DFT results

Within AM05, Sr2ZnN2O8 (space group C2/m) is found to have a calculated band gap Eg of 3.37 eV. Sr2YO3 (space group Immm) was studied in r2SCAN meta-GGA, where its shear modulus equals 71 GPa and its modulus of elasticity equals 176 GPa.